Computed values

crystal	space group	functional	remark	result
Zn2MnVN4	I-42m	r2SCAN	the magnetic order is undecided	magnetic moment 0.00 μB/formula unit
ZrCoGa2	I4mm	r2SCAN	-	net moment 0.00 μB/formula unit
PtGeS	P213	r²SCAN+rVV10	-	net moment 0.00 μB/formula unit
VSn2Se6	C2/m	PBEsol+SOC	another spin order may be lower	total magnetic moment 1.14 μB per formula unit
Cr9CoB6	I4/m	r2SCAN	-	total spin moment 0.00 μB/formula unit
ZnSc5GaAl4O16	C2/m	r2SCAN	-	total magnetic moment 0.00 μB/formula unit
MnPtPd2	P4/mmm	rMS-RPBEl	other calculations of this phase find no net moment	total magnetic moment per formula unit 4.46 μB
Ba7Fe6S14	C2/c	r²SCAN+rVV10	-	total spin moment per formula unit 0.00 μB
normal spinel magnesium aluminate	-	HSE06	-	magnetic moment per formula unit 0.00 μB
Sn4SbPTe4	C2/m	r2SCAN	-	total magnetic moment 0.00 μB per formula unit
Mn2Fe2SiP	P-6	r2SCAN	-	total magnetic moment 9.20 μB/formula unit
CaTi2Te5	Cm	r2SCAN	-	total spin moment 0.00 μB/formula unit
NaMnP	P4/nmm	AM05	other calculations of this phase find no net moment	magnetic moment 1.36 μB per formula unit
CaCrTi(PO4)3	R3c	r²SCAN+U	-	magnetic moment per formula unit 0.00 μB
chalcopyrite magnesium silicon phosphide	-	r²SCAN+rVV10	-	magnetic moment 0.00 μB/formula unit
NiS	P42/m	PBE	-	total spin moment 0.00 μB per formula unit
MgPt3	Pm-3m	PBEsol	-	magnetic moment per formula unit 0.00 μB
CsKRhF6	P3m1	PBEsol	another spin order may be lower	magnetic moment 1.00 μB per formula unit
HgIn6Te4	P-1	r²SCAN+rVV10	-	total spin moment 0.00 μB per formula unit
HoPd2Si2	I4/mmm	r2SCAN	4f moments left out	net moment per formula unit 0.00 μB
Fe2Pt3Ni3	Cm	HSE06	another spin order may be lower	net magnetic moment per formula unit 10.25 μB
YMnGaO5	Pbam	r2SCAN	-	magnetic moment per formula unit 0.00 μB
CaLa2Co	R3m	r2SCAN	the magnetic order is undecided	net moment per formula unit 0.4 μB
TaCo2As3	Pmn21	r²SCAN+rVV10	the magnetic order is undecided	total magnetic moment 0.41 μB per formula unit